Compound, Symmetry, Method, Result
CrTi2S4, C2/m, r²SCAN, unit cell volume (14 atoms) 238.1 Å³
Co2CrV3(PO4)6, P1, r²SCAN+U, volume of the conventional unit cell (36 atoms) 427.0 Å³
V4N, Cmmm, PET-OMat-S (machine-learned potential), volume of the unit cell (Z = 2) 119.3 Å³
SrAg3Ga, I4mm, GGA-PBEsol, cell volume 219.8 Å³; number of atoms in the cell 10; volume per atom 21.98 Å³